Computed values

Task: estimate the HSE06 result for Cs3Er2Br9 in R-3c.
Answer: high-frequency dielectric constant ε_∞ 3.08, refractive index (RI) 1.75, linear birefringence 0.002, reflectance in the transparent region below the gap 0.075 and optical polarizability 48.6 Å³ per formula unit

Task: estimate the r2SCAN+rVV10 and HSE06 result for C4H7CuNO5 in P21/c.
Answer: high-frequency dielectric constant ε_∞ 2.55, ionic permittivity 1.38, refractive index (RI) 1.60, linear birefringence 0.052, reflectance in the transparent region below the gap 0.053 and optical polarizability 13.2 Å³ per formula unit

Task: estimate the HSE06 result for delafossite AgFeO2 in R-3m.
Answer: high-frequency dielectric constant ε_∞ 6.12, refractive index (RI) 2.47, linear birefringence 0.133, reflectance in the transparent region below the gap 0.180 and optical polarizability 7.51 Å³ per formula unit

Q: What does r2SCANh give for AlSb₃O₆ in Cmc2₁?
A: The high-frequency dielectric constant ε_∞ is 4.18, the frequency of the lowest Γ-point optical mode is -112 1/cm and the maximum phonon frequency ω_max at Γ (with NAC) is 877 1/cm.

Q: What does r2SCAN+U and HSE06 give for NaZr2TiF11 in C2/m (remark: has imaginary modes)?
A: The high-frequency dielectric constant ε_∞ is 2.33, the refractive index (RI) is 1.53, the linear birefringence is 0.066, the reflectance in the transparent region below the gap is 0.043, the optical polarizability is 16.2 Å³ per formula unit and the largest ω_LO among the polar modes is 666 1/cm.

Q: What does r2SCAN and r2SCAN+rVV10 give for CuCd₂GaSe₄ in I4̄2m?
A: The high-frequency dielectric constant ε_∞ is 8.16, the ionic permittivity is 3.06, the refractive index (RI) is 2.86, the linear birefringence is 0.024, the reflectance in the transparent region below the gap is 0.232 and the optical polarizability is 33.4 Å³ per formula unit.

Q: What does HSE06 give for AgBiZnF₆ in P3̄1c?
A: The high-frequency dielectric constant ε_∞ is 2.61, the refractive index (RI) is 1.62, the linear birefringence is 0.093, the reflectance in the transparent region below the gap is 0.055 and the optical polarizability is 11.5 Å³ per formula unit.

Q: What does r²SCAN give for Ba3Y2F12 in P4/mbm?
A: The high-frequency dielectric constant ε_∞ is 2.40, the ionic permittivity is 10.9, the refractive index (RI) is 1.55, the linear birefringence is 0.002, the reflectance in the transparent region below the gap is 0.047 and the optical polarizability is 20.3 Å³ per formula unit.

Q: What does r²SCAN give for Li₂Sn(OH)₆ in P2₁/c?
A: The high-frequency dielectric constant ε_∞ is 2.63, the ionic permittivity is 3.01, the refractive index (RI) is 1.62, the linear birefringence is 0.024, the reflectance in the transparent region below the gap is 0.056 and the optical polarizability is 10.7 Å³ per formula unit.

Task: estimate the r²SCAN result for Ba3BO4F in I4/mcm.
Answer: high-frequency dielectric constant ε_∞ 3.72, frequency of the lowest Γ-point optical mode -60 1/cm and maximum phonon frequency ω_max at Γ (with NAC) 882 1/cm

Task: estimate the r²SCAN result for 2H-SnS₂.
Answer: high-frequency dielectric constant ε_∞ 6.13
In the lab, it shows an electronic permittivity of 5.7 (along c, infrared reflectivity).

Task: estimate the r²SCAN result for ZrNF in P2₁/c.
Answer: high-frequency dielectric constant ε_∞ 5.58, ionic permittivity 15.4, refractive index (RI) 2.36, linear birefringence 0.673, reflectance in the transparent region below the gap 0.164 and optical polarizability 5.48 Å³ per formula unit

Q: What does r²SCAN give for Ba₂Bi₂O₇ in Imma?
A: The high-frequency dielectric constant ε_∞ is 5.23, the ionic permittivity is 13.1, the refractive index (RI) is 2.29, the linear birefringence is 0.055, the reflectance in the transparent region below the gap is 0.153 and the optical polarizability is 25.3 Å³ per formula unit.

Q: What does r²SCAN give for KCuZrSe₃ in Cmcm?
A: The high-frequency dielectric constant ε_∞ is 8.79, the ionic permittivity is 64.6, the refractive index (RI) is 2.96, the linear birefringence is 1.148, the reflectance in the transparent region below the gap is 0.246 and the optical polarizability is 25.2 Å³ per formula unit.

Task: estimate the HSE06 result for Al₂Si₂O₇ in C2/c.
Answer: high-frequency dielectric constant ε_∞ 2.65, frequency of the lowest Γ-point optical mode 131 1/cm and maximum phonon frequency ω_max at Γ (with NAC) 1190 1/cm

Task: estimate the RPBE result for alpha-Al₂O₃ in R3̄c.
Answer: high-frequency dielectric constant ε_∞ 3.28
In experiments on it, the electronic permittivity is 3.1 (single crystal, 300 K).

Task: estimate the HSE06 result for Ca₂TiIrO₆ in P2₁/c.
Answer: high-frequency dielectric constant ε_∞ 6.95, refractive index (RI) 2.64, linear birefringence 0.224, reflectance in the transparent region below the gap 0.203 and optical polarizability 17.9 Å³ per formula unit

Task: estimate the r²SCAN result for RbAlF4 in P4/mmm.
Answer: high-frequency dielectric constant ε_∞ 2.00, ionic permittivity 4.62, refractive index (RI) 1.41, linear birefringence 0.012, reflectance in the transparent region below the gap 0.029 and optical polarizability 5.00 Å³ per formula unit

Task: estimate the r2SCAN+U and HSE06 result for MgV₄O₁₀ in P1̄.
Answer: high-frequency dielectric constant ε_∞ 4.54, ionic permittivity 12.6, refractive index (RI) 2.13, linear birefringence 0.304, reflectance in the transparent region below the gap 0.130 and optical polarizability 23.5 Å³ per formula unit

Task: estimate the r²SCAN result for LaCu₂AlS₄ in I222 (remark: has imaginary modes).
Answer: high-frequency dielectric constant ε_∞ 7.90, refractive index (RI) 2.81, linear birefringence 0.155, reflectance in the transparent region below the gap 0.226, optical polarizability 26.2 Å³ per formula unit and largest ω_LO among the polar modes 474 1/cm

Task: estimate the HSE06 result for ZnCo₂F₆ in P3̄1m.
Answer: high-frequency dielectric constant ε_∞ 2.41, refractive index (RI) 1.55, linear birefringence 0.048, reflectance in the transparent region below the gap 0.047 and optical polarizability 7.82 Å³ per formula unit

Task: estimate the HSE06, on the structure from r2SCAN result for SrLaMnNbO₆ in Pc.
Answer: high-frequency dielectric constant ε_∞ 4.45

Task: estimate the r2SCAN and r2SCAN+rVV10 result for SrTeSe₃ in Pnma (remark: has imaginary modes).
Answer: high-frequency dielectric constant ε_∞ 20.6, refractive index (RI) 4.54, linear birefringence 1.739, reflectance in the transparent region below the gap 0.408, optical polarizability 27.9 Å³ per formula unit and largest ω_LO among the polar modes 215 1/cm

Q: What does r²SCAN give for Al₁₀Si₂O₁₉ in Pm?
A: The high-frequency dielectric constant ε_∞ is 2.64, the ionic permittivity is 3.59, the refractive index (RI) is 1.62, the linear birefringence is 0.039, the reflectance in the transparent region below the gap is 0.056 and the optical polarizability is 29.2 Å³ per formula unit.